Within GGA-PBEsol, orthorhombic Cd$_6$S$_5$Se [C222] is found to have a unit cell volume of 605.7 Å³ and a number of atoms in the cell of 24. Within GGA-PBE, tetragonal Hf$_2$N [P4$_2$/mnm] is found to have a volume of the unit cell of 92.70 Å³ and a number of formula units Z of 2. tetragonal ZnHfN$_2$ [I$\bar{4}$2d] was studied in r²SCAN, where its unit cell volume equals 215.0 Å³ and its number of formula units Z equals 4. rhombohedral MgZn$_6$Se$_5$Te$_2$ [R3m] was studied in r²SCAN, where its unit cell volume (hexagonal axes) equals 1045 Å³ and its number of atoms in the cell equals 42. hexagonal Ti$_2$PtCuIn$_2$ [P$\bar{6}$m2] was studied in rSCAN, where its volume of the unit cell (Z = 1) equals 102.0 Å³. Within BEEF-vdW, orthorhombic PtAl$_3$ [Cmcm] is found to have a unit-cell volume of 245.7 Å³ and a number of atoms in the cell of 16. K2TbIO6 [Fm-3m] was studied in r²SCAN, where its volume of the unit cell (Z = 4) equals 561.6 Å³. L12 Fe3Ni [Pm-3m] was studied in GGA-PBEsol, where its cell volume V (4 atoms) equals 42.92 Å³ and its volume per atom equals 10.73 Å³. Within SevenNet-0 (machine-learned potential), trigonal SnSi$_3$Ge$_4$ [P3m1] is found to have a conventional cell volume of 377.3 Å³ and a number of atoms in the cell of 16. rhombohedral MoAl$_5$ [R32] was studied in DFT-LDA, where its unit-cell volume (hexagonal axes) equals 268.2 Å³ and its number of formula units Z equals 3. Within r²SCAN, hexagonal Zr$_4$N$_2$AsSb [P$\bar{6}$m2] is found to have a conventional cell volume of 133.2 Å³ and a number of formula units Z of 1. hexagonal BeWN$_2$ [P6$_3$mc] was studied in r²SCAN, where its unit-cell volume equals 70.88 Å³ and its number of formula units Z equals 2.